First-principles data

Within r²SCAN+U, Rb2Mn(HPO4)(H2PO4)F2 [P21] is found to have a volume of the unit cell of 454.7 Å³ and a number of formula units Z of 2.
Ru4Nb5Hf3 [I4/mmm] was studied in HSE, where its volume of the unit cell equals 412.7 Å³, its number of formula units Z equals 2 and its volume per atom equals 17.20 Å³.